According to r²SCAN, Sc3Co8Ga in R3m, No. 160 has an E_hull of 29 meV atom⁻¹, an E_coh of 4.64 eV per atom, a N(EF) of 1.00 per eV per atom, a bare linear specific-heat coefficient γb of 28.2 mJ/(mol K²) and a crystal density of 6.99 g/cm³.

At the r²SCAN level, Sc6C2O3N in C2/m, No. 12 shows an E_hull of 0.0 meV atom⁻¹, an E_coh of 6.77 eV per atom, a N(EF) of 0.15 per eV per atom, a bare linear specific-heat coefficient γb of 4.1 mJ/(mol K²) and a crystal density of 4.22 g/cm³.

At the r²SCAN level, FePd12Cu6 in R-3 shows an E_hull of 31 meV atom⁻¹, an E_coh of 4.16 eV per atom, a N(EF) of 0.59 per eV per atom, a bare linear specific-heat coefficient γb of 26.2 mJ/(mol K²) and a crystal density of 10.83 g/cm³.

According to r²SCAN, V2Ni in P42/mnm, No. 136 has an E_hull of 2 meV atom⁻¹, an E_coh of 4.85 eV per atom, a N(EF) of 1.03 per eV per atom, a bare linear specific-heat coefficient γb of 7.29 mJ/(mol K²) and a crystal density of 7.29 g/cm³.

According to r²SCAN, Sc2Ni12Si7 in P-3 has an E_hull of 12 meV atom⁻¹, an E_coh of 5.25 eV per atom, a N(EF) of 0.29 per eV per atom, a bare linear specific-heat coefficient γb of 14.3 mJ/(mol K²) and a crystal density of 6.43 g/cm³.